DFT results

Formula & Symmetry & System & Method & Remark & Result & lab value \\
\hline
CsAgTcF$_6$ & P$\bar{3}$1c & - & r2SCAN meta-GGA & - & electric field gradient V$_{zz}$ at Cs -4.19 ×10²¹ V/m²; quadrupole asymmetry parameter for cesium 0.00; unsigned quadrupole coupling constant (QCC) of Cs 0.347 MHz; maximum cesium nuclear quadrupole resonance (NQR) frequency 0.074 MHz; electric field gradient V$_{zz}$ at Ag 4.93 ×10²¹ V/m²; quadrupole asymmetry parameter for silver 0.00 & - \\
ferroelectric orthorhombic zirconium dioxide & - & titanium interstitial defect (Ti$_\text{i}$) & r²SCAN with HSE06 band edges & further charges may be stable & N$_{unpaired}$ (q = +4) 0.00; N$_{unpaired}$ (q = +3) 1; N$_{unpaired}$ (q = +2) 2; N$_{unpaired}$ (q = +1) 1; N$_{unpaired}$ (q = 0) 0.00 & - \\
C$_8$H$_{12}$MgN$_2$O$_8$ & P2$_1$/c & - & r²SCAN+rVV10 & - & electric field gradient V$_{zz}$ at N -8.12 ×10²¹ V/m²; quadrupole asymmetry parameter for nitrogen 0.08; unsigned quadrupole coupling constant (QCC) of N 4.01 MHz; maximum nitrogen nuclear quadrupole resonance (NQR) frequency 3.09 MHz; electric field gradient V$_{zz}$ at Mg -0.52 ×10²¹ V/m²; quadrupole asymmetry parameter for magnesium 0.76 & - \\
Y$_2$NiAuGa$_4$ & Amm2 & - & r2SCAN meta-GGA & - & occupation n_4s per Ga atom 1.1; barycentre of the filled part of the Ga 4s band referenced to the Fermi energy -6.89 eV; occupation n_4p per Ga atom 2.3; barycentre of the filled part of the Ga 4p band referenced to the Fermi energy -3.22 eV & - \\
CsCl-type TiRu & - & ε_[111] = -4.5%, uniaxial & DFT (PBEsol) & - & lowest zone-center optical phonon frequency (negative if imaginary) 224.9 1/cm & - \\
ZnCoO$_3$ & C2/c & 300 K & r²SCAN+U & - & κ$_L$ along a 7.4 W/m-K; lattice thermal conductivity κ$_l$ in the b direction 12 W/m-K; κ$_L$ along c 14 W/m-K & - \\
Ca$_2$Zn$_2$Ga$_3$ & C2/m & - & r2SCAN meta-GGA & - & optical dielectric constant (real part, 633 nm) -5.3; imaginary relative permittivity (2nk) at 633 nm 24 & - \\
SrLaAlS$_4$ & P2$_1$/m & electron transport & HSE06+SOC & - & Seebeck coefficient at room temperature and a carrier concentration of 1e+18 cm⁻³ -420 uV/K; Seebeck coefficient at room temperature and a carrier concentration of 1e+19 cm⁻³ -228 uV/K; Seebeck coefficient at room temperature and a carrier concentration of 1e+20 cm⁻³ -84 uV/K & - \\
P-3m1 CaMg2As2(0001) on P-3m1 La2O3(0001) & - & - & r²SCAN+rVV10 & - & work of separation (WoS) 1.02 J/m^2; minimum interfacial distance 2.00 Å; dipole potential step across the interface 0.65 eV & - \\
tetragonal RbK₂Zn₂F₇ & I4/mmm & - & r2SCAN meta-GGA & - & occupation n_4p per Rb atom 6.0; centre of gravity of the occupied Rb 4p states with respect to the top of the valence band -7.73 eV; occupation n_3p per K atom 6.0; centre of gravity of the occupied K 3p states with respect to the top of the valence band -10.76 eV; occupation n_3d per Zn atom 10; centre of gravity of the occupied Zn 3d states with respect to the top of the valence band -3.23 eV & - \\
TiCoRhCu & Pmmm & - & r2SCAN meta-GGA & - & formation energy per atom -0.4 eV/atom & - \\
ordered Sn$_{3.5}$Ge$_{2.5}$Pb & Cm & - & AM05 & doubtful: it includes the strain energy of another functional's geometry & formation energy per atom 0.1 eV/atom & - \\
glassy In$_{0.79}$Ga$_{0.21}$O$_{1.5}$ & - & - & r²SCAN with HSE06's shift & a learned potential made the glass & real part of the refractive index at 633 nm 2.108 & - \\
hcp zinc(10$\bar{1}$1) surface & - & terminated by Zn over Zn & r2SCAN meta-GGA & - & work function 4.4 eV & Zn (P63/mmc): work function 4.33 eV (polycrystal or average over low-index faces) \\
thortveitite-type calcium pyroarsenate & - & - & PBE0 & - & formation energy per atom -2.2 eV/atom & - \\
Mg$_3$HfCu$_8$ & R3m & hydrogen interstitial defect (H$_\text{i}$) & r2SCAN meta-GGA & - & binding energy of an extra hydrogen atom to the host lattice -0.08 eV; V(host + one H atom) − V(host) 4.0 Å^3; change in the cell's net magnetic moment due to a single hydrogen interstitial 0.00 μB & - \\